Computed values

r²SCAN predicts that Cd2AsI (space group I-42d, tetragonal) (P = 3 GPa) has a lowest zone-center optical phonon frequency (negative if imaginary) of 16.94 1/cm. PBEsol predicts that TiAg3NaS4 (space group P-43m, cubic) has a lowest zone-center optical phonon frequency (negative if imaginary) of 42.27 1/cm, an average ε∞ of 5.679, a static refractive index n(0) averaged over directions of 2.383 and an optical birefringence (extraordinary minus ordinary) of 0.000. r²SCAN+D3(BJ) gives 1T-NbTe2 (P = 2 GPa) a lowest zone-center optical phonon frequency (negative if imaginary) of 116.2 1/cm. Stillinger-Weber (force field) gives ordered Cd0.25Zn0.75Se0.5Te0.5 (space group Pm, monoclinic) (ε_biax = -3.6% in the (010) plane) a lowest zone-center optical phonon frequency (negative if imaginary) of 70.58 1/cm. PBEsol predicts that ordered Si0.5Ge0.5 (space group P21, monoclinic) (uniaxial strain ∥ [100]: -3%) has a lowest zone-center optical phonon frequency (negative if imaginary) of 61.00 1/cm, an average ε∞ of 28.93 and a static refractive index n(0) averaged over directions of 5.379. PET-OMat-S (machine-learned potential) predicts that In4PAsSb2 (space group Pmm2) (at 3 GPa) has a lowest zone-center optical phonon frequency (negative if imaginary) of 29.31 1/cm. EAM (force field) gives AlMoW2 (space group P42/mmc, tetragonal) a lowest zone-center optical phonon frequency (negative if imaginary) of 123.1 1/cm. PBEsol predicts that Ga2InP3 (space group I-4m2, tetragonal) (P = 8 GPa) has a lowest zone-center optical phonon frequency (negative if imaginary) of 60.42 1/cm, an average κL at 300 K of 34.45 W m⁻¹ K⁻¹, a phonon thermal conductivity κph in the plane normal to c at 300 K of 39.72 W m⁻¹ K⁻¹ and an isotopically pure lattice thermal conductivity κ_pure at 300 K, averaged over x, y and z of 35.64 W m⁻¹ K⁻¹. MEAM (force field) gives L12 PtNi3 (space group Pm-3m) (+2% biaxial strain in the (110) plane) a lowest zone-center optical phonon frequency (negative if imaginary) of 149.9 1/cm. HSE06 gives Pd3In (space group Pm-3m) (+1.6% uniaxial strain along [110]) a lowest zone-center optical phonon frequency (negative if imaginary) of 109.0 1/cm. r²SCAN predicts that Pt2Mn3 (space group P4/mmm, tetragonal) (remark: not the ground state; doubtful) has a lowest zone-center optical phonon frequency (negative if imaginary) of 51.52 1/cm. MACE-MPA-0 (machine-learned potential) predicts that Au2Ti (space group I4/mmm, tetragonal) (ε_biax = -2.4% in the (100) plane) has a lowest zone-center optical phonon frequency (negative if imaginary) of 106.7 1/cm. PBEsol gives Sn2O3 (space group P21/c) (-1.5% biaxial strain in the (001) plane) a lowest zone-center optical phonon frequency (negative if imaginary) of 63.04 1/cm, an average ε∞ of 6.701 and a static refractive index n(0) averaged over directions of 2.589. r²SCAN gives Ga3AlPAs3 (space group Pmm2) a lowest zone-center optical phonon frequency (negative if imaginary) of 73.14 1/cm. r²SCAN gives In2Al2PSb3 (space group R3m) a lowest zone-center optical phonon frequency (negative if imaginary) of 30.36 1/cm. PET-OMAD-S (machine-learned potential) gives Al5InAs3P3 (space group P3m1, trigonal) a lowest zone-center optical phonon frequency (negative if imaginary) of 35.38 1/cm, an average κL at 300 K of 16.93 W m⁻¹ K⁻¹, a phonon thermal conductivity κph in the plane normal to c at 300 K of 21.14 W m⁻¹ K⁻¹, a c-axis lattice thermal conductivity at 300 K of 8.510 W m⁻¹ K⁻¹ and an isotopically pure lattice thermal conductivity κ_pure at 300 K, averaged over x, y and z of 16.94 W m⁻¹ K⁻¹.